YMgPt2Al2 [P-3m1, trigonal] by DFT-r2SCAN → interband ε2 (3 eV) 9.6, interband ε2 (5 eV) 7.2
LiMg2NTe [P4/mmm] by optB88-vdW → computed smallest direct gap 1.188 eV
Cs2SnBr2Cl2I2 [Fmmm, orthorhombic] by DFT-PBEsol (remark: doubtful) → hole mass (harmonic mean over directions) 0.862 m_e
RaThAs2 [R-3m] by r2SCAN+rVV10 → energy above hull 0.0 meV/atom, cohesive energy 5.03 eV/atom, density 7.66 g/cm³, formation energy with spin-orbit coupling -1.492 eV/atom
Sr4AgHgSnSb (100) [P4/mmm, tetragonal] by DFT-r2SCAN → surface energy 0.58 J/m2
Pt3Cu4Au2 [C2/m] by DFT-r2SCAN → interband ε2 (0.5 eV) 81, interband ε2 (0.75 eV) 53, interband ε2 (1 eV) 44, interband ε2 (1.25 eV) 36, interband ε2 (1.5 eV) 29, interband ε2 (2 eV) 19
KNa2PO3S [Cm, monoclinic] by DFT-r2SCAN → quadrupole coupling size (Na) 2.45 MHz, highest NQR line (Na) 1.26 MHz, field gradient Vzz (P) 3.59 ×10²¹ V/m², field gradient's asymmetry (P) 0.10, field gradient Vzz (S) 15.1 ×10²¹ V/m², field gradient's asymmetry (S) 0.04
Tl2Zn2Mo3O12 [P213, cubic] by DFT-r2SCAN → formation energy -1.86 eV/atom
AuAs2 [Pnnm, orthorhombic] by DFT-r2SCAN → states at Fermi level with spin-orbit coupling 0.43 per eV per atom
ordered Ga0.5Al0.5P [R3m, rhombohedral] by DFT-r2SCAN → strongest Raman line 351 cm-1, strongest Raman line percent of area 44, strongest Raman line efficiency 310 ×10⁻⁹ per cm per sr, total Raman efficiency 720 ×10⁻⁹ per cm per sr, mean electronic permittivity 8.34
Nb4C3N [P63/mmc, hexagonal] by DFT-r2SCAN → magnetic moment 0.00 μB/atom
NaNb2PS10 [C2/c, monoclinic] by r2SCAN+rVV10 → volume 22.3 Å³/atom
ordered Cd0.5Zn0.5Se [R3m, rhombohedral], cobalt-on-zinc substitution (Co_Zn), growth conditions giving the lowest defect formation energy by r2SCAN+rVV10 with HSE06 band edges → formation energy with Fermi level at valence band top (charge 0) 0.13 eV, formation energy with Fermi level at valence band top (charge -1) 1.98 eV
InAsTe3 [P21/m, monoclinic] by r2SCAN+rVV10 → reflectance (450 nm) 58 %, reflectance (550 nm) 55 %, reflectance (633 nm) 54 %, reflectance (650 nm) 54 %
CaIn3 (111) [Pm-3m, cubic] by DFT-r2SCAN → work function 3.66 eV
CaCuZn3 [Cmcm, orthorhombic] by DFT-r2SCAN → states at the Fermi level per eV per atom of its element (Ca 3d) 0.57, states at the Fermi level per eV per atom of its element (Cu 3d) 0.082, states at the Fermi level per eV per atom of its element (Zn 3d) 0.007